Computed values

Task: estimate the TASK result for the (11-20) surface plane of Ce$_{2}$N$_{2}$Se (space group P-3m1) (3.9 Å thin film).
Answer: theoretical smallest direct gap 1.708 eV

Q: What does r2SCAN0 give for In$_{7}$AlSb$_{8}$ (space group Amm2) (uniaxial [010] strain of -2%)?
A: The theoretical smallest direct gap is 1.469 eV, the energy relative to the unstrained cell is 3.135 meV/atom and the uniaxial stress, positive in tension is -1.500 GPa.